First-principles data

With r2SCAN+SOC, we obtain for LaAgPt₂Al₂ (Cccm) an energy of formation of -0.85 eV per atom. With DFT (r2SCAN), we obtain for SrNiAl₄Si₂ (P4/mmm) an energy of formation of -0.42 eV per atom. Calculations on Ca₃GaO (Pm3̄m) with MACE-MPA-0 (machine-learned potential) yield an energy of formation of -1.44 eV per atom. With rVV10, we obtain for LaSc3I4Br4 (Cm) an energy of formation of -1.66 eV per atom. With HSE06+D3, we obtain for ordered Mg₀.₅Cd₀.₅Se (P4̄m2) an energy of formation of -1.04 eV per atom. With DFT (r2SCAN), we obtain for Fe₅IrPt₄ (Pmmm) an energy of formation of -0.30 eV per atom. Calculations on YBi₂ScO₆ (R3) with DFT (r2SCAN) yield an energy of formation of -2.53 eV per atom. Calculations on Bi₃TeSe₃ (P2₁/m) with r2SCAN+rVV10 yield an energy of formation of -0.27 eV per atom.